- TiNb$_4$Al$_2$Si (titanium niobium aluminum silicide) (I4/mcm, tetragonal): DFT-PBE unit cell volume (Z = 4) 535.7 Å³, volume per atom 16.74 Å³
- La$_6$SnPbO$_4$ (lanthanum tin lead oxide) (Cmmm, orthorhombic): DFT-PBEsol unit cell volume (Z = 2) 552.8 Å³
- Ca$_2$Cu$_4$Te$_3$Se (Cm, monoclinic): SevenNet-l3i5+D3(BJ) (machine-learned potential) unit cell volume 438.7 Å³, number of formula units Z 2
- Y3Ag (Pnma): r2SCAN+rVV10 volume of the unit cell 458.6 Å³, number of atoms in the cell 16
- Pt$_7$Al$_3$ intermetallic (C2/m, monoclinic): EAM (force field) conventional cell volume 300.4 Å³, number of atoms in the cell 20
- In$_2$NAs (R3m, rhombohedral): DFT-PBEsol cell volume (hexagonal axes) 254.9 Å³, number of formula units Z 3
- Li2AuCl3 (P2/c): r2SCANh cell volume V 233.9 Å³, number of formula units Z 2, volume per atom 19.49 Å³
- BaSrSn$_2$N$_4$ (barium strontium tin nitride) (I-4, tetragonal): rSCAN cell volume V 285.2 Å³, number of formula units Z 2, volume per atom 17.83 Å³
- zirconium ditelluride (P2$_1$/m, monoclinic): PET-OMAD-S (machine-learned potential) unit-cell volume (Z = 2) 165.4 Å³
- NaPtGe (sodium platinum germanide) (Pnma, orthorhombic): DFT (r2SCAN) volume of the conventional unit cell (12 atoms) 218.2 Å³, volume per atom 18.18 Å³
- PbGe (lead germanide) (F-43m, cubic): DFT (r2SCAN) volume of the conventional unit cell 255.3 Å³, number of atoms in the cell 8
- aluminum orthoborate (C2/c, monoclinic): DFT (r2SCAN) unit-cell volume 425.6 Å³, number of formula units Z 8
- matlockite-type bismuth oxychloride: r2SCAN+D3(BJ) unit cell volume 111.0 Å³, number of atoms in the cell 6, volume per atom 18.50 Å³
- CuHg2GaS4 (I-42m): DFT (r2SCAN) unit cell volume 352.8 Å³, number of formula units Z 2
- rokühnite (H$_4$FeO$_2$Cl$_2$): SevenNet-l3i5 (machine-learned potential) (remark: doubtful: it relaxed to a cell whose proportions differ from the given one's by over 8%) cell volume (Z = 2) 238.6 Å³
- GaBN$_2$ (P3m1, trigonal): MACE-MPA-0 (machine-learned potential) cell volume 34.80 Å³, number of atoms in the cell 4